Computed values

[r²SCAN] FeRh3Ga2 in P4/mmm, no. 123: colour CIELAB (L*) = 77, colour CIELAB (a*) = -2, colour CIELAB (b*) = -4, colour CIELAB (C*) = 4
[r²SCAN+rVV10] NbAl4C4 in P-3m1, no spin: formation energy = -0.25 eV/atom
[r²SCAN] ZrCo3Ga2 in P-3m1: mean Bader charge (Zr) = 1.44 e, mean Bader charge (Co) = -0.52 e, mean Bader charge (Ga) = 0.06 e
[MS0] PtPd4Se8 in R-3m, no. 166: density of states within about 0.4 eV of the Fermi level = 0.366 states/eV per atom
[r²SCAN] Sc3Ag2Al4 in C2/m: mean Bader charge (Sc) = 1.46 e, mean Bader charge (Ag) = -1.87 e, mean Bader charge (Al) = -0.16 e
[r²SCAN] Ni5Pt6 in P1, no. 1: electrons per atom (filled shells, Ni 3d) = 8.7, band centre from the Fermi level (filled shells, Ni 3d) = -2.19 eV, electrons per atom (filled shells, Pt 5d) = 9.0, band centre from the Fermi level (filled shells, Pt 5d) = -3.70 eV
[HSE] CsNb(PO4)2 in C2/m, (001) surface, ending in half a plane of Cs over O, from the bulk band edges: surface electron affinity = 2.41 eV
[r²SCAN] Ag3InGa2 in Pmmn, no. 59: mean Bader charge (Ag) = -0.17 e, mean Bader charge (In) = 0.34 e, mean Bader charge (Ga) = 0.09 e
[DD-RSH-CAM] orthorhombic zinc silicon nitride in Pna21, no. 33, Li_Zn defect (remark: further charges may be stable): transition level above valence band (0/-1) = 1.20 eV, transition level below conduction band (0/-1) = 4.30 eV
[r²SCAN shifted to the HSE06 gap] H-type lanthanum disilicate: onset of direct absorption at 1 per μm = 6.67 eV, calculated onset above band gap = 0.12 eV, onset of direct absorption at 10 per μm = 7.12 eV, direct absorption at 589 nm = 0.00 per μm, efficiency of an ideal solar cell 0.5 μm thick by direct absorption = 0.0 %
[r²SCAN] Y2Ir2Ga3 in C2/m, no. 12, 193Ir Mössbauer effect: isomer shift against Ir metal (Ir) = 0.66 mm/s
[HSE] Cu3AsTe4 in I-42m, no. 121: calculated band gap = 0.00 eV
[r²SCAN] SrCu4Al4 in I4/m, no. 87: interband ε2 (3 eV) = 14, interband ε2 (5 eV) = 5.3
[r²SCAN] SrMgB2O5 in P21/c, no. 14, (10-1) surface, O-terminated, with a half-occupied layer of B4O4, O, O and Mg beneath: surface energy = 1.00 J/m2
[r²SCAN] CaY2Ni4Ga2 in C2/m, no. 12: field gradient Vzz (Ga) = 10.3 ×10²¹ V/m², field gradient's asymmetry (Ga) = 0.26, quadrupole coupling size (Ga) = 42.5 MHz, highest NQR line (Ga) = 21.5 MHz
[r²SCAN+D3(BJ)] chloromagnesite (magnesium chloride): lowest optical phonon at the zone centre (negative if imaginary) = 162.2 cm⁻¹
[r²SCAN] SrAlRuO6 in P312: gap slope with pressure = 5.3 meV/GPa, calculated gap slope with log volume = -0.49 eV, calculated least direct gap slope with log volume = -0.50 eV, log moment slope with log volume = 0.19, hydrostatic bulk modulus = 91.9 GPa
[r²SCAN] ZrC on top of GaN (000-1): interface energy = -0.98 J/m²
[r²SCAN] Fe2MnAl in Immm, no. 71: plasma frequency = 2.33 eV, rms Fermi velocity = 2.14 ×10⁵ m/s, resistivity times mean free path = 20.6 ×10⁻¹⁶ Ω m², lowest plasma frequency = 1.41 eV, highest plasma frequency = 3.12 eV, resistivity times mean free path along best axis = 12.3 ×10⁻¹⁶ Ω m²
[r²SCAN shifted to the HSE06 gap] KScS2 in R-3m: refractive index at long wavelengths = 2.24, electronic permittivity = 5.01, refractive index at 589 nm = 2.36, birefringence at long wavelengths = 0.141, birefringence at 589 nm = 0.186, Abbe number = 13
[r²SCAN] HfPdZn4 in P6/mmm, no. 191: states at the Fermi level per eV per atom of its element (Hf 5d) = 0.74, states at the Fermi level per eV per atom of its element (Pd 4d) = 0.19, states at the Fermi level per eV per atom of its element (Zn 3d) = 0.008
[r²SCAN] Nb5N6 in P63/mcm, no. 193: thermal pressure at 300 K (a) = 5.0 MPa/K, thermal pressure at 300 K (b) = 5.0 MPa/K, thermal pressure at 300 K (c) = 5.4 MPa/K
[r²SCAN+rVV10] KPdPaTe3 in Cmcm: band centre from the valence band top (filled shells, Pa 5f) = -1.28 eV, electrons per atom (filled shells, Te 5s) = 1.7, band centre from the valence band top (filled shells, Te 5s) = -11.14 eV, electrons per atom (filled shells, Te 5p) = 4.3, band centre from the valence band top (filled shells, Te 5p) = -2.79 eV
[r²SCAN] Zn4MnS5 in Cm, no. 8: electron density of states mass = 0.27 m_e, effective density of conduction states at 300 K = 3.5e+18 per cm³, distance to the next conduction band of its spin = 0.34 eV, hole mass = 1.2 m_e, hole density of states mass = 1.8 m_e, effective density of valence states at 300 K = 6.2e+19 per cm³